| formula | space group | functional | result |
|---|---|---|---|
| Y$_{2}$ZnIn | Amm2, no. 38 | HSE12 | cell volume V (8 atoms) 206.9 Å³ |
| La$_{4}$AlSiNO$_{8}$ | P2$_{1}$/c, no. 14 | HSE06 | cell volume (Z = 4) 935.0 Å³ |
| BaSbSe2F | P21/c | r²SCAN+D3(BJ)-ATM | unit cell volume 556.3 Å³; number of atoms in the cell 20; volume per atom 27.81 Å³ |
| La$_{3}$CoGa$_{5}$ | P$\bar{6}$2m, no. 189 | r2SCAN | conventional cell volume (9 atoms) 197.1 Å³ |
| Ag$_{3}$Sb | I4/mmm, no. 139 | r²SCAN+rVV10 | unit cell volume (8 atoms) 152.7 Å³ |
| Sr$_{3}$CuZn$_{3}$ | C2/m, no. 12 | r2SCAN | cell volume V 766.9 Å³; number of formula units Z 4 |
| Ca$_{2}$Fe$_{3}$O$_{7}$ | P$\bar{1}$, no. 2 | r2SCAN | conventional cell volume (12 atoms) 127.4 Å³ |
| CaBaTi$_{2}$O$_{6}$ | P4/mmm, no. 123 | PBE | unit cell volume 124.2 Å³; number of atoms in the cell 10 |
| cubic lutetium dihydride | - | SCAN | cell volume V (12 atoms) 122.6 Å³ |
| BaAl2ZrO6 | R32 | LDA | volume of the conventional unit cell (hexagonal axes) 316.8 Å³; number of formula units Z 3 |
| Hf$_{2}$SiGeO$_{8}$ | I$\bar{4}$m2, no. 119 | SevenNet-0 (machine-learned potential) | unit-cell volume 274.3 Å³; number of formula units Z 2 |
| ZrRu$_{2}$Be | Fm$\bar{3}$m, no. 225 | r2SCAN | unit-cell volume (Z = 4) 227.4 Å³; volume per atom 14.21 Å³ |
| K$_{3}$FeS$_{4}$ | Fmm2, no. 42 | PBE | volume of the conventional unit cell (32 atoms) 910.4 Å³ |
| PbZnS$_{2}$ | R$\bar{3}$m, no. 166 | LDA | unit-cell volume (hexagonal axes, Z = 3) 236.2 Å³ |
| lithium selenoindate | P$\bar{4}$m2, no. 115 | LDA | cell volume V 99.48 Å³; number of atoms in the cell 4 |
| barium silicide | P6/mmm, no. 191 | PBEsol | cell volume 72.40 Å³; number of atoms in the cell 3 |
| delta′-niobium(III) nitride | - | PBE | volume of the unit cell 43.38 Å³; number of atoms in the cell 4 |
| CuGa$_{5}$Te$_{8}$ | P$\bar{4}$2m, no. 111 | r2SCAN | volume of the unit cell 425.6 Å³; number of formula units Z 1; volume per atom 30.40 Å³ |
| chalcopyrite CuBSe$_{2}$ | - | r2SCAN | unit cell volume (Z = 4) 270.5 Å³; volume per atom 16.91 Å³ |
| ditantalum pentoxide | Pnma, no. 62 | r2SCAN | cell volume 499.5 Å³; number of formula units Z 4; volume per atom 17.84 Å³ |
| lithium hydrazinium tetrafluoroberyllate | Pna2$_{1}$, no. 33 | r2SCAN | unit cell volume 435.2 Å³; number of atoms in the cell 52 |
| CdGe$_{3}$C$_{2}$ | P3m1, no. 156 | PET-OMat-S (machine-learned potential) | unit cell volume 104.2 Å³; number of formula units Z 1 |
| copper aluminum selenide | Pmn2$_{1}$, no. 31 | PET-OMAD-S (machine-learned potential) | unit cell volume (Z = 2) 171.7 Å³; volume per atom 21.47 Å³ |
| AgRhP$_{2}$Se$_{6}$ | P$\bar{3}$1c, no. 163 | r²SCAN+rVV10 | unit-cell volume 462.2 Å³; number of formula units Z 2 |